Computed values

## K2PdF6 (potassium palladium fluoride) in P-3m1, p-type transport
HSE06+SOC results
remark: The holes are so heavy that they may hop rather than move in bands, which the calculation assumes
Seebeck coefficient at 300 K and a carrier concentration of 1e+18 cm⁻³: 798 μV/K
Seebeck coefficient at 300 K and a carrier concentration of 1e+19 cm⁻³: 599 μV/K
Seebeck coefficient at 300 K and a carrier concentration of 1e+20 cm⁻³: 401 μV/K
Seebeck coefficient at 300 K and a carrier concentration of 1e+21 cm⁻³: 203 μV/K

## vacancy-ordered double perovskite Cs2TeBr6 in Fm-3m, uniaxial ε_[001] = +1.5%, ε_⊥ = 0
r2SCAN results
strain-induced change in total energy: 0.342 meV per atom
uniaxial stress σ (positive in tension): 0.256 GPa

## Pu(HF2)F3 in C2/c
r²SCAN+rVV10 results
mean net atomic charge of Pu from Bader analysis: 2.75 e
mean net atomic charge of H from Bader analysis: 0.76 e
mean net atomic charge of F from Bader analysis: -0.70 e

## a-SiC4 (mass density 2.629 g cm⁻³)
r²SCAN+rVV10 results
remark: a learned potential made the glass
E: 277.271 GPa
average CN: 3.484
average distance between bonded atoms: 1.663 Å
formation energy: 0.524 eV per atom
pressure: 2.191 GPa

## Cs4PbGe3 (cesium lead germanide) in P-43n, temperature: 300
Boltzmann equation in PET-MAD, on a structure that the potential relaxed and DFT didn't results
average phonon linewidth-to-frequency ratio at 300 K from the Boltzmann transport equation with a machine-learned interatomic potential: 5.92 %
fraction of the scattering of heat-carrying phonons arising from four-phonon (4ph) processes at 300 K in a Boltzmann transport calculation with a machine learning interatomic potential (MLIP): 11.2 %

## Cc Cu2SnS3 (010) on top of Fd-3m Ca2Nb2O7 (110)
r²SCAN+rVV10 results
W_sep: 0.86 J/m2
minimum distance across the interface d_min: 2.04 Å
interface dipole (ID): 0.56 eV

## Zr3C in Cm, no spin
r2SCAN results
ρ: 6.32 g/cm^3
atomisation energy per atom: 6.71 eV per atom
DOS(E_F): 0.478 per eV per atom

## GeS2 in P42/nmc
r²SCAN+rVV10 results
mean Ge on-site force constant: 254 N/m
mean S on-site force constant: 152 N/m

## CrVMoO6 (chromium vanadium molybdenum oxide) in P42nm
r²SCAN+U results
avg. spin mag. moment per Cr (own + induced): 3 μB
avg. spin mag. moment per V (own + induced): 1 μB
avg. spin mag. moment per Mo (own + induced): 1 μB

## AgScSnS4 (silver scandium tin sulfide) in Imma, n-type conduction
r²SCAN+SOC results
remark: The undoped crystal's own electrons and holes change the coefficient by 10 μV/K or more up to 10¹⁸ per cm³ at 600 K and up to 10¹⁹ at 900 K, and the second set's often at heavier doping and lower temperature too. Those values hang on the gap, and on giving electrons and holes the same relaxation time. r2SCAN usually makes a gap too narrow. HSE06 gives these bands a gap of 0.92 eV
Seebeck coefficient at 900 K and a carrier concentration of 1e+18 cm⁻³: -118 μV/K
Seebeck coefficient at 900 K and a carrier concentration of 1e+19 cm⁻³: -185 μV/K
Seebeck coefficient at 900 K and a carrier concentration of 1e+20 cm⁻³: -139 μV/K

## TiV2C2 (titanium vanadium carbide) in Immm, (0 0 1)-oriented surface
PBEsol results
E_surf: 3.17 J/m2

## C5H12ClNO2 in P21
r²SCAN+rVV10 results
average Bader volume of C: 7.5 Å³
average Bader volume of H: 5.1 Å³
average Bader volume of O: 17.7 Å³
average Bader volume of N: 12.5 Å³
average Bader volume of Cl: 34.2 Å³